First-principles data

potassium copper gold bromide (K2CuAuBr6) (I4/mmm, No. 139) by r2SCAN meta-GGA → density 4.420 g/cm³, mean distance to the nearest neighbour 2.696 Å, lattice constant a 7.458 Å, lattice constant c 11.05 Å, mean distance from the Br site to its first shell of neighbours 2.573 Å
Si0.15625Ge0.84375/Si on Si0.75Ge0.25(001) by HSE06 with spin–orbit coupling → electron barrier from the first layer into the second -0.470 eV, hole barrier from the first layer into the second 0.758 eV, computed first layer's gap 0.673 eV, computed second layer's gap 0.961 eV
InO8RbSe2 (R-3, No. 148), temperature: 300 K by r2SCAN meta-GGA → frequency below which heat is carried (50%) 38 cm-1
CsMnBr3 (Pm-3m) by HSE06 hybrid DFT → density 4.455 g/cm³, mean distance to the nearest neighbour 2.935 Å, lattice constant a 5.422 Å, mean distance from the Br site to its 2 nearest neighbours 2.711 Å; vs expt.: CsMnBr3 (CsNiCl3 type, P63/mmc): density = 4.34 g/cm³ (X-ray density)
La-Zn-Al compound LaZn2Al3 (C2/m, No. 12) by r2SCAN meta-GGA → reflectance (450 nm) 65 %, reflectance (550 nm) 64 %, reflectance (633 nm) 65 %, reflectance (650 nm) 65 %
CaGeO3 wollastonite by r2SCAN meta-GGA → elastic constant (C24) 0.9 GPa, elastic constant (C25) 1.6 GPa, elastic constant (C26) -0.2 GPa, elastic constant (C34) 0.9 GPa, elastic constant (C35) 11.9 GPa, elastic constant (C36) 1.1 GPa
zirconium vanadium carbide (ZrV3C4) (Pmm2, No. 25) by PET-OMat-S (machine-learned potential) (remark: doubtful: it relaxed to a cell whose proportions differ from the given one's by over 8%) → lowest optical phonon at the zone centre (negative if imaginary) 144.1 cm⁻¹
MgNa2O12Si5 clinopyroxene, Al_Si, Wyckoff 2f, x = 0.5, y = 0.85, z = 0.25 by r2SCAN with HSE06 band edges (remark: further charges may be stable) → transition level above valence band (0/-1) 1.56 eV, transition level below conduction band (0/-1) 5.44 eV
KYZnSe3 (Cmcm) by r2SCAN+rVV10 shifted to the HSE06 gap → refractive index at long wavelengths 2.32, electronic permittivity 5.38, refractive index at 589 nm 2.45, birefringence at long wavelengths 0.112, birefringence at 589 nm 0.142, Abbe number 13
Ca-Mg-In-Zn compound CaMgInZn3 (I4/mmm, No. 139) by rMS-RPBEl (remark: doubtful: the cell and its end members may not have kept one structure) → energy of mixing from CaMg2Zn3 and CaIn2Zn3 in the P4/mmm structure -12.21 meV/atom
zinc-blende GeSi (F-43m) by r2SCAN meta-GGA → computed least direct gap 2.14 eV
Sr3Sb2O (Pbam) by r2SCAN+rVV10 → formation energy -1.7 eV per atom
C20H13NO2 (P2_1, No. 4) by HSE06 hybrid DFT → computed band gap 2.8 eV
o-MoPRu by r2SCAN meta-GGA → highest phonon frequency 442 cm-1, mean phonon frequency 240 cm-1, Debye temperature of the mean phonon frequency 460 K, widest phonon gap 59 cm-1, zero point energy 44.6 meV/atom, isochoric specific heat at 298 K 0.290 J/(g K)
Br4GeTl2 (C2/m, No. 12) by r2SCAN+rVV10 → volume 31 Å³ per atom
C9H7BrN2O (P21/c) by r2SCAN+rVV10 → electrons per atom (filled shells, N 2p) 3.3, band centre from the valence band top (filled shells, N 2p) -4.14 eV, electrons per atom (filled shells, Br 4p) 5.0, band centre from the valence band top (filled shells, Br 4p) -2.00 eV